Ca5Au2O8 in I4/mmm by r2SCAN+rVV10 → volume of the unit cell (Z = 2) 388.3 Å³, volume per atom 12.94 Å³
Bi4Sb2S9 in Cm by rev-vdW-DF2 → volume of the unit cell 765.6 Å³, number of formula units Z 2
RbKI in R3m by vdW-DF-cx → unit cell volume (hexagonal axes, 9 atoms) 540.1 Å³, volume per atom 60.01 Å³
Sc3AlO6 in R-3 by r²SCAN → conventional cell volume (hexagonal axes, Z = 6) 658.8 Å³
RbCrTe2O8 in P-3 by CHGNet 0.3.0 (machine-learned potential) → unit cell volume (12 atoms) 217.3 Å³
TaCr2 in Fd-3m by OFR2 → unit cell volume 321.5 Å³, number of atoms in the cell 24, volume per atom 13.40 Å³
KAl23O34 in Cm by HSE → cell volume (Z = 2) 1234 Å³, volume per atom 10.64 Å³
LaYPtPd in F-43m by r²SCAN → volume of the conventional unit cell 367.4 Å³, number of formula units Z 4
argentic oxide (AgO) in P2_1/c by r²SCAN → unit cell volume 108.2 Å³, number of formula units Z 4
MgZnSe2 in Cm by GGA-PBE → unit cell volume (16 atoms) 412.4 Å³
InSbTe2 in C2/m by GAM → unit cell volume 295.9 Å³, number of atoms in the cell 8
titanium monosilicide (TiSi) in Cmmm by GGA-PBE → unit cell volume 58.53 Å³, number of formula units Z 2, volume per atom 14.63 Å³
AlFeO3 in R3c by MACE-MPA-0 (machine-learned potential) (remark: not the ground state) → cell volume (hexagonal axes) 289.7 Å³, number of atoms in the cell 30
rutile tantalum(IV) oxide by rSCAN → volume of the unit cell 70.42 Å³, number of atoms in the cell 6
CaCoCrVSe6 in P1 by r²SCAN → unit cell volume (Z = 8) 1693 Å³, volume per atom 21.16 Å³
Pd2AuZn3 in P4/mmm by r²SCAN → unit cell volume 87.10 Å³, number of atoms in the cell 6